First-principles data

Ti2TaSb (P42/mmc)
functional: PBEsol
density of states N(E) averaged over approximately E_F ± 0.4 eV: 1.271 states/eV per atom

TaNb3Mo3Pt (Pmmm)
functional: LDA
density of states N(E) averaged over approximately E_F ± 0.4 eV: 0.746 states/eV per atom

GePb₈C₃ (#156), (0001) biaxial strain, ε = -0.5%
functional: rev-vdW-DF2
density of states N(E) averaged over approximately E_F ± 0.4 eV: 0.442 states/eV per atom
energy relative to the unstrained structure: 0.510 meV/atom
average in-plane normal stress (+ tensile, − compressive): -0.463 GPa

Cu3BiO4 (Pm-3n), neutral H interstitial, 32-atom cell
functional: GAM
density of states N(E) averaged over approximately E_F ± 0.4 eV: 0.392 states/eV per atom